Calculated properties

OFR2 predicts that cubic Ge3P4 in P-43m, No. 215 has a unit cell volume (Z = 1) of 140.4 Å³.

DFT-PBE gives Al3P2N in Cmc21 a cell volume (24 atoms) of 399.6 Å³.

DFT (r2SCAN) predicts that tetragonal BeTe in P42/mnm, No. 136 has a unit cell volume (8 atoms) of 190.6 Å³ and a volume per atom of 23.83 Å³.

DFT-PBE gives rhombohedral CNVW in R3m, No. 160 a conventional cell volume (hexagonal axes) of 118.6 Å³ and a number of formula units Z of 3.

MACE-MPA-0 (machine-learned potential) predicts that trigonal Co2GeZn2 in P-3m1, No. 164 has a unit cell volume (5 atoms) of 69.05 Å³.

r²SCAN+rVV10 predicts that triclinic C26H32N2NiO2S4 in P-1, No. 2 has a volume of the conventional unit cell (Z = 1) of 639.2 Å³ and a volume per atom of 9.540 Å³.

DFT-PBE predicts that ZnTeO4 in P2/c has a volume of the unit cell (Z = 2) of 140.6 Å³.

DFT (r2SCAN) predicts that monoclinic Mg4PdPt in C2/m, No. 12 has a volume of the conventional unit cell (12 atoms) of 211.0 Å³.

PET-MAD-S 1.6 (machine-learned potential) gives monoclinic Pt6Si5 in P21/m, No. 11 a conventional cell volume (Z = 2) of 339.0 Å³.

EAM (force field) predicts that tetragonal Al4Ta2Zr in I4/mmm, No. 139 has a unit cell volume (Z = 2) of 256.6 Å³.

DFT-PBEsol gives orthorhombic Ac4BaNiS4 in Cmcm, No. 63 a unit cell volume of 1110 Å³ and a number of formula units Z of 4.

DFT (r2SCAN) gives monoclinic B3KNa2O6 in P21/c, No. 14 a volume of the unit cell (48 atoms) of 568.8 Å³.

DFT-PBEsol predicts that monoclinic O8SiTi2W in Pm, No. 6 has a conventional cell volume of 119.1 Å³, a number of atoms in the cell of 12 and a volume per atom of 9.922 Å³.

DFT (r2SCAN) gives rhombohedral O3Sc2 in R-3, No. 148 a volume of the conventional unit cell (hexagonal axes, Z = 6) of 368.9 Å³.

r²SCAN+U+rVV10 predicts that orthorhombic Cl2CrF in Immm, No. 71 has a unit cell volume (Z = 2) of 150.5 Å³ and a volume per atom of 18.81 Å³.

hybrid DFT (HSE06) gives monoclinic Ag2GePbS3Se in P21, No. 4 a conventional cell volume (16 atoms) of 387.6 Å³.

DFT-PBEsol predicts that orthorhombic AuNTi3 in Cmcm, No. 63 has a conventional cell volume (Z = 4) of 276.2 Å³.

DFT (r2SCAN) gives orthorhombic B2Na3O6Y in Pnma, No. 62 a cell volume of 578.9 Å³, a number of atoms in the cell of 48 and a volume per atom of 12.06 Å³.

DFT (r2SCAN) predicts that tetragonal AuFeNi2 in P4/nmm, No. 129 has a cell volume V (Z = 2) of 101.1 Å³ and a volume per atom of 12.64 Å³.

DFT (r2SCAN) predicts that RbWO3 in Pm-3m has a volume of the unit cell (Z = 1) of 62.48 Å³.

DFT (r2SCAN) gives rhombohedral AlBa2Pb in R3m, No. 160 a unit cell volume (hexagonal axes) of 542.7 Å³, a number of formula units Z of 3 and a volume per atom of 45.22 Å³.

DFT (r2SCAN) predicts that orthorhombic Au4GeLa in Cmcm, No. 63 has a unit cell volume of 497.0 Å³ and a number of atoms in the cell of 24.

DFT-PBEsol gives orthorhombic Ta5V in Cmmm, No. 65 a unit cell volume (12 atoms) of 203.5 Å³ and a volume per atom of 16.96 Å³.

MS0 predicts that rhombohedral ordered In0.25Ga0.25Al0.5N in R3m, No. 160 has a conventional cell volume (hexagonal axes, 24 atoms) of 285.4 Å³.

PET-OMat-S (machine-learned potential) gives CoNiCu in Imm2 a unit-cell volume of 66.77 Å³ and a number of atoms in the cell of 6.

DFT (r2SCAN) predicts that cubic As3Ga4Sb in P-43m, No. 215 has a volume of the unit cell of 194.4 Å³, a number of formula units Z of 1 and a volume per atom of 24.30 Å³.

r²SCAN+rVV10 gives monoclinic Cl8GaKPu2 in P2/m, No. 10 a conventional cell volume of 322.3 Å³ and a number of formula units Z of 1.

DFT-PBE gives SrPbTi2O6 in I-42m a unit-cell volume of 246.7 Å³ and a number of atoms in the cell of 20.

DFT (r2SCAN) predicts that cubic LiPbPd6 in Fm-3m, No. 225 has a volume of the unit cell of 504.0 Å³ and a number of formula units Z of 4.

r²SCAN+rVV10 predicts that hexagonal At2Pb in P63mc, No. 186 has a volume of the unit cell of 267.2 Å³ and a number of formula units Z of 2.

DFT-PBEsol gives orthorhombic InKS in Pnma, No. 62 a unit-cell volume of 319.2 Å³ and a number of formula units Z of 4.

r²SCAN+rVV10 predicts that Rb2NiFeS4 in Fddd has a unit-cell volume of 1631 Å³ and a number of formula units Z of 8.